First-principles data

| Crystal | Space group | Functional | Color coordinate L* | CIELAB a* (+ red, − green) | CIELAB b* | CIE 1976 a,b chroma |
|---|---|---|---|---|---|---|
| Ag6SnSb | Pmm2 | r2SCAN meta-GGA | 84 | 0.00 | 1 | 1 |
| B4 Ru4 Sm1 | I4_1/acd | r2SCAN meta-GGA | 80 | -1 | 3 | 3 |
| Hf3Pt12Sn | P4/mmm | r2SCAN meta-GGA | 80 | 4 | -2 | 4 |
| Fe4 Mn1 Nb1 | F-43m | r2SCAN meta-GGA | 82 | 1 | 7 | 8 |
| Ir2 Nb1 Sr1 Ti1 | I-4m2 | r2SCAN meta-GGA | 72 | -2 | 1 | 2 |
| Ce1 Ru1 Si1 | P4/nmm | r2SCAN meta-GGA | 74 | 1 | 1 | 1 |
| Co2 Cu1 Ta1 | P4/mmm | r2SCAN meta-GGA | 82 | 1 | -1 | 1 |
| Cs2 F6 Rb1 Zn1 | Fm-3m | r2SCAN meta-GGA | 33 | 0.00 | -26 | 26 |
| Ga6 La1 Ru1 | P4/mmm | r2SCAN meta-GGA | 77 | 0.00 | -1 | 1 |
| Ge1 Ru3 Y2 | R-3m | r2SCAN meta-GGA | 81 | 3 | 5 | 5 |
| NbNiZn2 | P4/mmm | r2SCAN meta-GGA | 73 | 2 | -10 | 10 |
| Ga2 Nd1 Ni1 | Cmmm | r2SCAN meta-GGA | 73 | -1 | 7 | 7 |
| vanadium disilicide | I4/mmm | r2SCAN meta-GGA | 72 | -5 | -2 | 5 |
| ScAu2 | I4/mmm | r2SCAN meta-GGA | 78 | -5 | 4 | 6 |
| Ca3 Ir4 Si4 | Immm | r2SCAN meta-GGA | 79 | -4 | 5 | 6 |
| LaRu2Ga3 | Cmcm | r2SCAN meta-GGA | 76 | 3 | 7 | 8 |
| HfNiCuZn | F-43m | r2SCAN meta-GGA | 76 | -2 | 20 | 20 |
| Pt1 Rh3 V12 | Pmmm | r2SCAN meta-GGA | 86 | 0.00 | 5 | 5 |
| B2 C1 Ni2 Tb1 | I4/mmm | r2SCAN meta-GGA | 76 | 3 | -2 | 3 |
| Ag1 Cu2 Y2 | P4/mbm | r2SCAN meta-GGA | 79 | 3 | 21 | 22 |
| Pd5 Rh1 | P4/mmm | r2SCAN meta-GGA | 88 | 1 | 2 | 2 |
| BaZnAl | Cmcm | r²SCAN+rVV10 | 76 | 3 | 1 | 4 |
| Ag1 Au1 Bi2 Sr2 | P3m1 | r²SCAN+rVV10 | 81 | -8 | 5 | 9 |
| Au2 Ga1 Pd3 | Cmmm | r2SCAN meta-GGA | 81 | -1 | 4 | 4 |